Fr3AmF8 [I4/mmm] by r2SCAN meta-GGA => cell volume (24 atoms) 553.2 Å³, volume per atom 23.05 Å³
β-K2SO4-type Cs2SeO4 [Pnma] by r²SCAN+rVV10 => cell volume (28 atoms) 589.7 Å³, volume per atom 21.06 Å³
Sr2Bi2O5 [Pnma] by vdW-DF3-opt2 => cell volume 677.2 Å³, number of formula units Z 4, volume per atom 18.81 Å³
KSrPS4 [Pnma] by r²SCAN+rVV10 => cell volume 723.2 Å³, number of atoms in the cell 28
Ga2Al6N4Sb3As [Cm] by PET-OMAD-S (machine-learned potential) => cell volume 573.7 Å³, number of atoms in the cell 32
Sc4SbTe4 [C2/m] by r2SCAN meta-GGA => cell volume (18 atoms) 504.4 Å³
half-Heusler LiMgAs by r²SCAN+rVV10 => cell volume 232.4 Å³, number of atoms in the cell 12
CuGa12Al6 [R-3] by r2SCAN meta-GGA => cell volume (hexagonal axes, Z = 3) 1031 Å³, volume per atom 18.09 Å³
KLiMgSe2 [I-4m2] by r2SCAN meta-GGA => cell volume (Z = 2) 250.5 Å³
CaBe2PAs [I4mm] by PBEsol+D3(BJ) => cell volume 154.8 Å³, number of formula units Z 2, volume per atom 15.48 Å³
SrCd2Sb2 [P-3m1] by PET-OMat-S (machine-learned potential) => cell volume 157.6 Å³, number of formula units Z 1
La4Pb3 [R-3] by HSE06 hybrid DFT (remark: doubtful: this method may have relaxed the cell to another structure than the given one) => cell volume (hexagonal axes, 42 atoms) 1489 Å³
InAl2P2Sb [I-4m2] by DFT (PBEsol) => cell volume (12 atoms) 297.6 Å³, volume per atom 24.80 Å³
La3Pt4In7 [C2/m] by r2SCAN meta-GGA => cell volume (Z = 2) 649.0 Å³, volume per atom 23.18 Å³
Na2TlFeF6 [P21/c] by PBE+U => cell volume 314.6 Å³, number of atoms in the cell 20, volume per atom 15.73 Å³
Mg7NiSc16O32 [P-43m] by r²SCAN0 => cell volume 660.8 Å³, number of formula units Z 1
Fr2NbOF5 [I4mm] by r²SCAN+rVV10 => cell volume 393.7 Å³, number of formula units Z 2
BaSr5S2Te2Se2 [Pm] by r2SCAN meta-GGA => cell volume (Z = 1) 396.7 Å³
Ti6C5F [C2/m] by r2SCAN meta-GGA => cell volume 249.6 Å³, number of atoms in the cell 24
sulvanite-type Cu3TaSe4 [P-43m] by r2SCAN meta-GGA => cell volume (8 atoms) 182.1 Å³
Mg3Y4Al [P4/mmm] by r2SCAN meta-GGA => cell volume 212.5 Å³, number of formula units Z 1
CaPt3B [P4mm] by BEEF-vdW => cell volume (Z = 1) 81.54 Å³, volume per atom 16.31 Å³
Sr2CoPdN [P4/mmm] by HSE06 hybrid DFT => cell volume (Z = 1) 101.3 Å³, volume per atom 20.26 Å³
RbAuO2 [Cmcm] by MACE-MPA-0 (machine-learned potential) => cell volume 372.0 Å³, number of atoms in the cell 16
Mn3CoP3 [P4/nmm] by r²SCAN+rVV10 => cell volume (14 atoms) 187.7 Å³, volume per atom 13.41 Å³
Hf2Zr4Si3 [Amm2] by rev-vdW-DF2 => cell volume (Z = 2) 348.9 Å³
K2Ti2O5 [C2/m] by r2SCAN meta-GGA => cell volume 280.4 Å³, number of atoms in the cell 18, volume per atom 15.58 Å³
La3InTe6 [Pnnm] by r2SCAN meta-GGA => cell volume 1348 Å³, number of atoms in the cell 40
Ag7Cu [R-3m] by MEAM (force field) => cell volume (hexagonal axes, Z = 3) 392.1 Å³
KCoO4 [I41/a] by AM05 => cell volume (24 atoms) 395.5 Å³
CuAl5 [Amm2] by MACE-MPA-0 (machine-learned potential) => cell volume (Z = 2) 187.0 Å³, volume per atom 15.58 Å³
L12 LaSn3 by PBE+D3 => cell volume (4 atoms) 108.1 Å³